{"compound": "Sr2BiInS5", "space_group": "Cmc21", "method": "r²SCAN+rVV10", "remark": "without LO-TO splitting", "highest zone-center phonon frequency [cm⁻¹]": 363}
{"compound": "CsH3Se2O8", "space_group": "P21/c", "method": "DFT (r2SCAN)", "energy above hull [meV/atom]": 0.0, "cohesive energy [eV/atom]": 3.52, "density [g/cm³]": 3.28}
{"compound": "monoclinic Cu₂AlBS₄", "space_group": "C2", "method": "revTPSS", "onset of strong absorption (10 per μm) [eV]": 2.931, "reflectance at 589 nm [%]": 25.39, "refractive index at 589 nm": 3.031, "extinction coefficient at 589 nm": 0.012, "refractive index at 193 nm": 2.930, "extinction coefficient at 193 nm": 1.506}
{"compound": "NbTeSe", "space_group": "R3m", "method": "r²SCAN+rVV10", "colour CIELAB (L*)": 67, "colour CIELAB (a*)": -1, "colour CIELAB (b*)": -2, "colour CIELAB (C*)": 2}
{"compound": "orthorhombic Y(CN₂)F", "space_group": "Cmcm", "method": "DFT (r2SCAN)", "elastic constant (C44) [GPa]": 65.1, "elastic constant (C55) [GPa]": 68.4, "elastic constant (C66) [GPa]": 46.4}
{"compound": "Ca/GaN(10-10) Schottky contact", "method": "r²SCAN with HSE06 band edges", "remark": "this method failed its lab check", "electron barrier [eV]": 1.31, "hole barrier [eV]": 1.84}
{"compound": "monoclinic CrS₂IO₈", "space_group": "C2/m", "method": "r²SCAN+U", "net magnetic moment [μB per atom]": 0.00}
{"compound": "rhombohedral double perovskite Ba₂BiTaO₆", "method": "v2-sregTM", "onset of strong absorption (10 per μm) [eV]": 3.336, "reflectance at 589 nm [%]": 18.30, "refractive index at 589 nm": 2.495, "extinction coefficient at 589 nm": 0.000, "refractive index at 193 nm": 1.825, "extinction coefficient at 193 nm": 1.385}
{"compound": "PbZn2O3", "space_group": "Immm", "system": "at 10 GPa", "method": "hybrid DFT (HSE06)", "lattice constant a [Å]": 3.280, "lattice constant b [Å]": 4.174, "lattice constant c [Å]": 10.38, "density [g/cm³]": 9.018, "mean distance to the nearest neighbour [Å]": 2.086, "shortest distance from Zn to its first shell of neighbours [Å]": 1.949}
{"compound": "rhombohedral YZn₉In₂", "space_group": "R-3m", "method": "DFT (r2SCAN)", "permittivity at 633 nm (ε1)": -20, "permittivity at 633 nm (ε2)": 34}
{"compound": "monoclinic Cs₂K₂B₁₀O₁₇", "space_group": "C2/c", "method": "DFT (r2SCAN)", "bulk over shear modulus": 1.72, "longitudinal sound speed [km/s]": 4.57, "transverse sound speed [km/s]": 2.62, "mean sound speed [km/s]": 2.91, "Debye temperature [K]": 365, "minimum lattice thermal conductivity [W/(m K)]": 0.97}
{"compound": "BaYAuTe2Se", "space_group": "Cmcm", "system": "electrons", "method": "r²SCAN + spin-orbit coupling", "remark": "The undoped crystal's own electrons and holes change the coefficient by 10 μV/K or more up to 10¹⁸ per cm³ at 900 K, and the second set's often at heavier doping and lower temperature too. Those values hang on the gap, and on giving electrons and holes the same relaxation time. r2SCAN usually makes a gap too narrow. HSE06 gives these bands a gap of 1.18 eV", "highest power factor over relaxation time (300 K) [×10¹⁰ W/(m K² s)]": 4.1, "highest power factor over relaxation time (600 K) [×10¹⁰ W/(m K² s)]": 14, "highest power factor over relaxation time (900 K) [×10¹⁰ W/(m K² s)]": 25}
{"compound": "trigonal Cd₂MnI₆", "space_group": "P-31m", "system": "constrained to the Ca₂MnI₆ lattice", "method": "PBEsol+DMFT", "largest lasting moment of a d shell in the paramagnet [μB]": 4.880, "largest instantaneous moment of a d shell [μB]": 4.892}
{"compound": "delta-ZrH₂", "space_group": "Fm-3m", "method": "DFT (r2SCAN)", "unscreened plasma energy of free electrons [eV]": 3.25, "lowest plasmon [eV]": 10.92, "plasmonic quality −ε1/ε2 at 633 nm": 0.09, "sunlight absorbed by an opaque piece [%]": 46, "daylight through a 10 nm film [%]": 28, "mean interband ε2 from 800 to 2500 nm": 29}
{"compound": "AgGaTeSe", "space_group": "I212121", "method": "strained cells' levels (r²SCAN, without spin-orbit coupling)", "holes' deformation potential [eV]": 2.5}
{"compound": "orthorhombic RbCdZrF₇", "space_group": "Cmcm", "method": "DFT (r2SCAN)", "energy above hull [meV/atom]": 2, "cohesive energy [eV/atom]": 4.80, "density [g/cm³]": 4.35}